Calculated properties

Q: What does r²SCAN give for SrNi2Ga3 [Cmcm]?
A: The principal component of the electric field gradient at the strontium site is -4.99 ×10²¹ V/m², the ηQ(Sr) is 0.25, the magnitude of e²qQ/h at the Sr site is 36.8 MHz, the highest pure quadrupole resonance frequency of strontium is 6.10 MHz, the principal component of the electric field gradient at the nickel site is 1.80 ×10²¹ V/m² and the ηQ(Ni) is 0.45.

Task: estimate the r2SCAN+rVV10 result for Cs2SnTeSe2 [C2/m].
Answer: principal component of the electric field gradient at the tin site -11.7 ×10²¹ V/m², ηQ(Sn) 0.85, principal component of the electric field gradient at the tellurium site 60.7 ×10²¹ V/m² and ηQ(Te) 0.10

Task: estimate the r2SCAN+rVV10 result for NpHf2Se6 [C2/m].
Answer: principal component of the electric field gradient at the hafnium site -5.61 ×10²¹ V/m², ηQ(Hf) 0.12, magnitude of e²qQ/h at the Hf site 457 MHz and highest pure quadrupole resonance frequency of hafnium 97.9 MHz

Task: estimate the r²SCAN result for BaMgCuAs2 [I-4m2].
Answer: principal component of the electric field gradient at the arsenic site -10.4 ×10²¹ V/m², ηQ(As) 0.33, magnitude of e²qQ/h at the As site 78.4 MHz and highest pure quadrupole resonance frequency of arsenic 39.9 MHz

Q: What does r²SCAN give for epsilon-Cu15Si4?
A: The principal component of the electric field gradient at the silicon site is 0.12 ×10²¹ V/m² and the ηQ(Si) is 0.00.

Task: estimate the r²SCAN result for Hf4Mn3Ni [P2/m].
Answer: principal component of the electric field gradient at the nickel site 1.55 ×10²¹ V/m², ηQ(Ni) 0.21, magnitude of e²qQ/h at the Ni site 6.09 MHz and highest pure quadrupole resonance frequency of nickel 3.07 MHz

Q: What does r²SCAN give for Pt3As2 [C2/c]?
A: The principal component of the electric field gradient at the arsenic site is -5.92 ×10²¹ V/m², the ηQ(As) is 0.87, the magnitude of e²qQ/h at the As site is 44.5 MHz and the highest pure quadrupole resonance frequency of arsenic is 24.9 MHz.

Task: estimate the r2SCAN+rVV10 result for Sn6PTe3Se2 [C2/m].
Answer: principal component of the electric field gradient at the phosphorus site -0.85 ×10²¹ V/m², ηQ(P) 0.10, principal component of the electric field gradient at the selenium site -5.04 ×10²¹ V/m² and ηQ(Se) 0.17

Q: What does r²SCAN give for Hf2Au2Al [Cmmm]?
A: The principal component of the electric field gradient at the aluminum site is 1.59 ×10²¹ V/m² and the ηQ(Al) is 0.02.

Q: What does r2SCAN+rVV10 give for C24H46Cl2P2Pd [P-1]?
A: The principal component of the electric field gradient at the phosphorus site is -5.59 ×10²¹ V/m², the ηQ(P) is 0.22, the principal component of the electric field gradient at the chlorine site is 19.5 ×10²¹ V/m², the ηQ(Cl) is 0.17, the magnitude of e²qQ/h at the Cl site is 38.6 MHz and the highest pure quadrupole resonance frequency of chlorine is 19.4 MHz.

Q: What does r2SCAN+U+rVV10 give for K2MnBr4Cl2 [C2/m]?
A: The principal component of the electric field gradient at the potassium site is -0.47 ×10²¹ V/m², the ηQ(K) is 0.18, the magnitude of e²qQ/h at the K site is 0.687 MHz, the highest pure quadrupole resonance frequency of potassium is 0.345 MHz, the principal component of the electric field gradient at the manganese site is -1.40 ×10²¹ V/m² and the ηQ(Mn) is 0.02.

Task: estimate the r²SCAN result for BaSr4Ca8 [C2/m].
Answer: principal component of the electric field gradient at the barium site -1.73 ×10²¹ V/m², ηQ(Ba) 0.97, magnitude of e²qQ/h at the Ba site 9.88 MHz and highest pure quadrupole resonance frequency of barium 5.66 MHz

Task: estimate the r2SCAN+rVV10 result for BeAsBr [Cmcm].
Answer: principal component of the electric field gradient at the beryllium site -0.36 ×10²¹ V/m², ηQ(Be) 0.54, magnitude of e²qQ/h at the Be site 0.455 MHz, highest pure quadrupole resonance frequency of beryllium 0.238 MHz, principal component of the electric field gradient at the arsenic site -29.3 ×10²¹ V/m² and ηQ(As) 0.45

Q: What does r²SCAN give for SrMg2AuZn [I4mm]?
A: The principal component of the electric field gradient at the strontium site is 3.53 ×10²¹ V/m², the ηQ(Sr) is 0.00, the magnitude of e²qQ/h at the Sr site is 26.0 MHz, the highest pure quadrupole resonance frequency of strontium is 4.34 MHz, the principal component of the electric field gradient at the magnesium site is 0.47 ×10²¹ V/m² and the ηQ(Mg) is 0.09.

Q: What does r²SCAN give for Sc2CoNi2 [Immm]?
A: The principal component of the electric field gradient at the scandium site is -2.96 ×10²¹ V/m², the ηQ(Sc) is 0.30, the magnitude of e²qQ/h at the Sc site is 15.8 MHz, the highest pure quadrupole resonance frequency of scandium is 3.35 MHz, the principal component of the electric field gradient at the cobalt site is 2.21 ×10²¹ V/m² and the ηQ(Co) is 0.71.

Q: What does r²SCAN give for Ba2ZnSi2O7 [C2/c]?
A: The principal component of the electric field gradient at the barium site is -5.75 ×10²¹ V/m², the ηQ(Ba) is 0.75, the magnitude of e²qQ/h at the Ba site is 32.8 MHz, the highest pure quadrupole resonance frequency of barium is 17.9 MHz, the principal component of the electric field gradient at the zinc site is -3.71 ×10²¹ V/m² and the ηQ(Zn) is 0.65.

Q: What does r²SCAN give for AcRhSnO6 [P-31c]?
A: The principal component of the electric field gradient at the oxygen site is 7.02 ×10²¹ V/m², the ηQ(O) is 0.65, the magnitude of e²qQ/h at the O site is 4.34 MHz and the highest pure quadrupole resonance frequency of oxygen is 1.22 MHz.

Q: What does r²SCAN give for Sn8Bi [I4/mmm]?
A: The principal component of the electric field gradient at the bismuth site is 15.9 ×10²¹ V/m², the ηQ(Bi) is 0.00, the magnitude of e²qQ/h at the Bi site is 162 MHz and the highest pure quadrupole resonance frequency of bismuth is 27.0 MHz.

Q: What does r²SCAN give for Ni2Pt3Cu3 [Immm]?
A: The principal component of the electric field gradient at the nickel site is -4.58 ×10²¹ V/m², the ηQ(Ni) is 0.31, the magnitude of e²qQ/h at the Ni site is 17.9 MHz and the highest pure quadrupole resonance frequency of nickel is 9.11 MHz.

Task: estimate the r²SCAN result for Sc3PdPt2In3 [P-62m].
Answer: principal component of the electric field gradient at the scandium site 2.42 ×10²¹ V/m², ηQ(Sc) 0.01, magnitude of e²qQ/h at the Sc site 12.9 MHz, highest pure quadrupole resonance frequency of scandium 2.75 MHz, principal component of the electric field gradient at the palladium site 5.03 ×10²¹ V/m² and ηQ(Pd) 0.00

Q: What does r²SCAN give for RbUO3Cl [P21/m]?
A: The principal component of the electric field gradient at the rubidium site is 2.42 ×10²¹ V/m², the ηQ(Rb) is 0.82, the magnitude of e²qQ/h at the Rb site is 7.81 MHz, the highest pure quadrupole resonance frequency of rubidium is 4.32 MHz, the principal component of the electric field gradient at the uranium site is 61.5 ×10²¹ V/m² and the ηQ(U) is 0.89.

Q: What does r²SCAN give for La3Co4Ni2 [C2/m]?
A: The principal component of the electric field gradient at the nickel site is -3.05 ×10²¹ V/m², the ηQ(Ni) is 0.23, the magnitude of e²qQ/h at the Ni site is 12.0 MHz and the highest pure quadrupole resonance frequency of nickel is 6.03 MHz.

Task: estimate the r²SCAN result for NaPbVO5 [C2/c].
Answer: principal component of the electric field gradient at the sodium site 1.42 ×10²¹ V/m², ηQ(Na) 0.84, magnitude of e²qQ/h at the Na site 3.58 MHz, highest pure quadrupole resonance frequency of sodium 1.99 MHz, principal component of the electric field gradient at the lead site -38.3 ×10²¹ V/m² and ηQ(Pb) 0.05

Task: estimate the r2SCAN+rVV10 result for C16H12CuN8 [C2/c].
Answer: principal component of the electric field gradient at the copper site -12.8 ×10²¹ V/m², ηQ(Cu) 0.33, magnitude of e²qQ/h at the Cu site 68.2 MHz and highest pure quadrupole resonance frequency of copper 34.7 MHz

Task: estimate the r2SCAN+rVV10 result for Cs2TlCd2Br7 [I4/mmm].
Answer: principal component of the electric field gradient at the cesium site -1.49 ×10²¹ V/m², ηQ(Cs) 0.00, magnitude of e²qQ/h at the Cs site 0.124 MHz, highest pure quadrupole resonance frequency of cesium 0.027 MHz, principal component of the electric field gradient at the thallium site 0.063 ×10²¹ V/m² and ηQ(Tl) 0.00

Task: estimate the r2SCAN+rVV10 result for Rb3CeSc2Se6 [C2/m].
Answer: principal component of the electric field gradient at the scandium site 0.33 ×10²¹ V/m², ηQ(Sc) 0.27, magnitude of e²qQ/h at the Sc site 1.74 MHz and highest pure quadrupole resonance frequency of scandium 0.370 MHz

Q: What does r²SCAN give for Sc4Sb2N [I4/mmm]?
A: The principal component of the electric field gradient at the antimony site is -3.02 ×10²¹ V/m², the ηQ(Sb) is 0.00, the magnitude of e²qQ/h at the Sb site is 39.7 MHz, the highest pure quadrupole resonance frequency of antimony is 11.9 MHz, the principal component of the electric field gradient at the nitrogen site is 2.65 ×10²¹ V/m² and the ηQ(N) is 0.00.

Task: estimate the r2SCAN+rVV10 result for Cs2CaCdCl6 [Fm-3m].
Answer: principal component of the electric field gradient at the cesium site 0.00 ×10²¹ V/m², principal component of the electric field gradient at the calcium site 0.00 ×10²¹ V/m², principal component of the electric field gradient at the cadmium site 0.00 ×10²¹ V/m², principal component of the electric field gradient at the chlorine site 7.66 ×10²¹ V/m², ηQ(Cl) 0.00 and magnitude of e²qQ/h at the Cl site 15.1 MHz

Task: estimate the r²SCAN result for YMn2Al9 [P6/mmm].
Answer: principal component of the electric field gradient at the yttrium site 5.97 ×10²¹ V/m², ηQ(Y) 0.06, principal component of the electric field gradient at the manganese site 1.83 ×10²¹ V/m², ηQ(Mn) 0.38, magnitude of e²qQ/h at the Mn site 14.6 MHz and highest pure quadrupole resonance frequency of manganese 4.27 MHz

Task: estimate the r²SCAN result for LaPtAl4 [Cmcm].
Answer: principal component of the electric field gradient at the lanthanum site 8.80 ×10²¹ V/m², ηQ(La) 0.41, magnitude of e²qQ/h at the La site 43.8 MHz and highest pure quadrupole resonance frequency of lanthanum 9.24 MHz

Task: estimate the r²SCAN result for K2CN4O5 [P21/c].
Answer: principal component of the electric field gradient at the carbon site 2.92 ×10²¹ V/m² and ηQ(C) 0.10

Task: estimate the r2SCAN+rVV10 result for C16H11BrCl2O2 [P-1].
Answer: principal component of the electric field gradient at the bromine site 75.0 ×10²¹ V/m², ηQ(Br) 0.09, magnitude of e²qQ/h at the Br site 560 MHz and highest pure quadrupole resonance frequency of bromine 280 MHz